Q: What does r2SCAN give for MgTi5Ir6 (#71)?
A: The electric field gradient Vzz at Mg is 0.11 ×10²¹ V/m², the EFG asymmetry parameter η at the Mg site is 0.84, the abs(CQ) for Mg is 0.518 MHz and the maximum magnesium nuclear quadrupole resonance (NQR) frequency is 0.141 MHz.

Q: What does HSE06 give for K2MnPo2 (#72)?
A: The calculated band gap is 2.35 eV.

Task: estimate the r2SCAN+rVV10 result for Na2AgOsCl8 (#10).
Answer: average spin moment per Os atom including induced moments 2.9 Bohr magnetons

Task: estimate the HSE06 result for Ga3AlPAs3 (R3m) (+2.4% biaxial strain in the (11-20) plane, other dimensions held).
Answer: calculated band gap 1.35 eV